Computed values

compound & symmetry & system & method & result \\
\hline
BaLa$_2$Se$_3$ & P$\bar{3}$m1 & +2.4% shear deformation between [11$\bar{2}$0] and [0001] & r²SCAN & lowest optical phonon at the zone centre (negative if imaginary) 69.46 cm⁻¹ \\
CuTiO$_3$ & P$\bar{1}$ & temperature: 600 K & r²SCAN & median speed (heat carriers along the worst direction) 1.9 km/s; median lifetime (heat carriers along the worst direction) 3.3 ps \\